Computed values

1. Al2Tl2OSe3 (P3m1, No. 156): MACE-MPA-0 (machine-learned potential) lowest optical phonon at the zone centre (negative if imaginary) -164.3 cm⁻¹
2. ordered In0.6Al0.4As (R3m, No. 160), at 4 GPa: r2SCANh calculated band gap 1.5 eV
3. CoFeCm2O6 (P21/c, No. 14): r2SCAN+U site moments (Co) -0.16 μB, site moments (Fe) -3.91 μB, site moments (Cm) 6.38 μB
4. metacinnabar (mercuric sulfide), temperature: 300: Boltzmann equation in r2SCAN+rVV10 mean width of the phonons, as a share of their frequency, at 300 K by the Boltzmann equation in r2SCAN 15.29 %
5. silver hexafluorotantalate (AgTaF6) (R-3, No. 148): r²SCAN nearest neighbours (Ta–F) 1.91 Å, nearest neighbours (Ag–F) 2.45 Å
6. NASICON-type BaZr4(PO4)6: r²SCAN bulk modulus 61 GPa
7. CePt (Cmcm, No. 63): r²SCAN resistivity times mean free path along worst axis 12.9 ×10⁻¹⁶ Ω m², spin polarisation of current -33 %
8. CuAuSn (I4/mmm): r²SCAN plasma energy (a) 8.0 eV, plasma energy (c) 5.8 eV
9. Zr4CuSnC2 (P-6m2): r²SCAN reflectance (450 nm) 46 %, reflectance (550 nm) 51 %, reflectance (633 nm) 44 %, reflectance (650 nm) 43 %
10. ordered Sr0.75Ca0.25Sb2 (Cm, No. 8): AM05 (remark: doubtful: it includes the strain energy of another functional's geometry) formation energy -0.7 eV per atom
11. wurtz-kesterite Ag2FeSiS4: r²SCAN (remark: without LO-TO splitting) highest zone-center phonon frequency 510 cm⁻¹
12. CaSnI4 (C2/m, No. 12): rVV10 lowest optical phonon at the zone centre (negative if imaginary) 32.01 cm⁻¹